Simulation summary

[DFT (PBEsol)] hexagonal Li₈TiO₆ [P6₃cm]: unit-cell volume = 284.2 Å³, number of formula units Z = 2
[MACE-MPA-0 (machine-learned potential)] C54 TiGe₂: unit cell volume = 385.1 Å³, number of atoms in the cell = 24, volume per atom = 16.05 Å³
[PET-OMat-S (machine-learned potential)] trigonal ordered HgS₀.₅Se₀.₅ [P3m1]: unit cell volume = 115.7 Å³, number of atoms in the cell = 4
[r2SCAN meta-GGA] beta-HgS [F-43m]: unit cell volume (8 atoms) = 208.4 Å³, volume per atom = 26.05 Å³
[DFT (PBEsol)] CsOsF6 [R-3m]: unit cell volume (hexagonal axes, 24 atoms) = 443.8 Å³, volume per atom = 18.49 Å³
[PET-OMAD-S (machine-learned potential)] PdIr3GeSi [Pmma]: cell volume V = 169.1 Å³, number of atoms in the cell = 12, volume per atom = 14.10 Å³
[r2SCAN+rVV10] tetragonal Ba₈Bi₅Br [I4̄]: unit cell volume (Z = 2) = 1177 Å³
[r2SCAN meta-GGA] trigonal La₆O₈(O₂) [P3̄1m]: unit-cell volume (16 atoms) = 261.3 Å³
[AM05] monoclinic MgAs₂ [P2₁/m]: unit-cell volume (Z = 2) = 119.5 Å³
[rev-vdW-DF2] trigonal TiSi₂C₂Sn [P3m1]: cell volume V = 86.12 Å³, number of atoms in the cell = 6
[DFT (PBEsol)] orthorhombic AgHg₂GaS₄ [Pmn2₁]: unit cell volume = 373.8 Å³, number of formula units Z = 2
[SevenNet-l3i5 (machine-learned potential)] tetragonal ScPd₆Bi [P4/mmm]: cell volume = 136.1 Å³, number of atoms in the cell = 8
[r2SCAN meta-GGA] tetragonal BeAs₂ [I4₁22]: volume of the conventional unit cell = 217.4 Å³, number of atoms in the cell = 12
[DFT (PBE)] orthorhombic CsGdZnTe₃ [Cmcm]: volume of the conventional unit cell (24 atoms) = 916.8 Å³
[r2SCAN+rVV10] orthorhombic La₃AsTe₆ [Cmc2₁]: volume of the unit cell = 1444 Å³, number of formula units Z = 4, volume per atom = 36.11 Å³
[N12] orthorhombic TaCuGaAl [Pmmm]: unit-cell volume (4 atoms) = 57.82 Å³
[HSE12s] monoclinic Y₂GaSi [Pm]: volume of the unit cell = 91.43 Å³, number of atoms in the cell = 4, volume per atom = 22.86 Å³
[r2SCAN meta-GGA] PdAl [P213]: cell volume (8 atoms) = 115.2 Å³
[r2SCAN+rVV10] monoclinic TlNpSnSe₃ [P2₁/m]: unit cell volume = 364.0 Å³, number of atoms in the cell = 12
[SevenNet-0+D3(BJ) (machine-learned potential)] orthorhombic ScOCl [Pmmn]: unit cell volume = 109.2 Å³, number of atoms in the cell = 6
[PET-OMat-S (machine-learned potential)] tetragonal Sn₃Se₂Te [I4/mmm]: cell volume V (Z = 2) = 354.7 Å³
[DFT (PBEsol)] BaHBrCl [Pm]: unit cell volume = 206.5 Å³, number of formula units Z = 2
[r2SCAN meta-GGA] monoclinic CaTh(PO₄)₂ [Pc]: unit cell volume = 290.4 Å³, number of atoms in the cell = 24
[r2SCAN meta-GGA] Be2Zn3Al5As5Te5 [P-4]: unit cell volume = 1956 Å³, number of formula units Z = 4
[r2SCAN meta-GGA] rhombohedral YSc(BO₃)₂ [R3̄]: cell volume V (hexagonal axes) = 327.3 Å³, number of formula units Z = 3
[r2SCAN meta-GGA] CaPd6Tl [Pmma]: conventional cell volume (16 atoms) = 269.1 Å³
[r2SCAN+rVV10] tetragonal LuZnNO [P4/mmm]: unit cell volume = 47.19 Å³, number of atoms in the cell = 4
[PET-MAD-S 1.6 (machine-learned potential)] tetragonal zircon BiVO₄ [I4₁/amd]: volume of the conventional unit cell = 342.2 Å³, number of atoms in the cell = 24
[PET-OMat-S (machine-learned potential)] monoclinic Pb₆Se₅ [C2/m]: unit cell volume = 684.6 Å³, number of atoms in the cell = 22
[SevenNet-0+D3(BJ) (machine-learned potential)] orthorhombic LiGaBr₄ [Cmmm]: cell volume V (12 atoms) = 307.6 Å³
[r2SCAN meta-GGA] monoclinic Ca₂ReN₃ [C2/c]: cell volume V (48 atoms) = 673.9 Å³, volume per atom = 14.04 Å³
[r2SCAN meta-GGA] orthorhombic RbMnAsO [Pmc2₁]: unit-cell volume = 178.0 Å³, number of atoms in the cell = 8